First-principles data

Compound, Symmetry, Theory, Result
AuCu3-type YbTl3, -, SevenNet-l3i5 (machine-learned potential), conventional cell volume (Z = 1) 114.1 Å³
strontium titanate, "R3m, #160", GGA-PBEsol, cell volume V (hexagonal axes) 177.7 Å³; number of atoms in the cell 15